Computed values

1. TiNb2B2 (P4/mbm): r2SCAN permittivity at 633 nm (ε1) 4.8, permittivity at 633 nm (ε2) 27
2. SrCrNiAs$_{2}$ (I$\bar{4}$m2, #119): r2SCAN unscreened plasma energy of free electrons 2.70 eV, least unscreened plasma energy over polarisations 2.58 eV, lowest plasmon 15.65 eV, sunlight absorbed by an opaque piece 60 %, daylight through a 10 nm film 36 %, width of hyperbolic range 0.00 eV
3. Rb$_{3}$P$_{2}$Br$_{9}$ (P$\bar{3}$m1, #164): r²SCAN+rVV10 mean Bader charge (Rb) 0.87 e, mean Bader charge (P) 0.86 e, mean Bader charge (Br) -0.48 e
4. AgAu$_{4}$Zn$_{8}$ (Pmm2, #25): r2SCAN resistivity times mean free path along worst axis 21.8 ×10⁻¹⁶ Ω m²
5. Sc$_{2}$CdZn (Fm$\bar{3}$m, #225): r2SCAN formation energy -0.34 eV/atom
6. cubic TlI: r²SCAN+rVV10 and r²SCAN electron Frohlich coupling 2.72, electron polaron binding 31 meV, hole Frohlich coupling 3.85, hole polaron binding 44 meV, mean longitudinal polar phonon 11 meV
7. CdTiGa$_{2}$ (P4/mmm, #123): PBEsol elastic constant C13 66.78 GPa, elastic constant C33 187.8 GPa, elastic constant C44 47.65 GPa, Poisson's ratio (Hill average) 0.279, longitudinal speed of sound in a polycrystal 4.830 km/s, transverse speed of sound in a polycrystal 2.673 km/s
8. MgSnS$_{2}$ (P4/nmm, #129), constrained to the MgSnSe$_{2}$ lattice: r2SCAN median energy of the optical transitions 3.776 eV